Task: estimate the PET-OMAD-S+D3(BJ) (machine-learned potential) result for In4Ga2As3Sb3 [C2].
Answer: conventional cell volume 676.4 Å³ and number of formula units Z 2

Task: estimate the SevenNet-l3i5 (machine-learned potential) result for Ti3ZrN2 [Imma].
Answer: conventional cell volume 322.2 Å³ and number of formula units Z 4

Q: What does PBEsol+D3(BJ)-ATM give for ordered HfSe0.75S1.25 [Cm]?
A: The conventional cell volume is 514.5 Å³ and the number of atoms in the cell is 24.

Task: estimate the GGA-PBEsol result for Sc3BTl [Pm-3m].
Answer: conventional cell volume (Z = 1) 99.55 Å³ and volume per atom 19.91 Å³

Q: What does GGA-PBE give for AlB2-type ZrB2?
A: The conventional cell volume (3 atoms) is 30.72 Å³.

Task: estimate the r²SCAN+SOC result for Ru2WSi [P4/mmm].
Answer: conventional cell volume 53.85 Å³, number of formula units Z 1 and volume per atom 13.46 Å³

Task: estimate the GGA-PBEsol result for Lu2PBi [R-3m].
Answer: conventional cell volume (hexagonal axes, 12 atoms) 289.2 Å³ and volume per atom 24.10 Å³

Q: What does HSE12 give for Ta4CN3 [P2/m]?
A: The conventional cell volume (Z = 1) is 84.43 Å³.

Q: What does r²SCAN+U give for Ti2Ni3Te3O16 [Cm]?
A: The conventional cell volume (Z = 2) is 578.9 Å³.

Task: estimate the rev-vdW-DF2 result for ordered In0.25Ga0.75Te [R3m].
Answer: conventional cell volume (hexagonal axes, 24 atoms) 769.4 Å³

Task: estimate the r²SCAN+rVV10 result for L12 Pt3Sc [Pm-3m].
Answer: conventional cell volume (4 atoms) 62.68 Å³

Task: estimate the r²SCAN+rVV10 result for La3MgN [Pm-3m].
Answer: conventional cell volume (5 atoms) 137.6 Å³ and volume per atom 27.51 Å³

Task: estimate the r²SCAN+SOC result for YbPo [Fm-3m].
Answer: conventional cell volume 265.2 Å³ and number of formula units Z 4

Task: estimate the HSE result for InRuBa2O6 [Fm-3m] (remark: not the ground state).
Answer: conventional cell volume (Z = 4) 548.8 Å³

Task: estimate the GGA-PBEsol result for In5Au3Sb [Imm2].
Answer: conventional cell volume 426.6 Å³ and number of atoms in the cell 18

Task: estimate the HSE result for LaVO4 [P21/c].
Answer: conventional cell volume 333.8 Å³ and number of atoms in the cell 24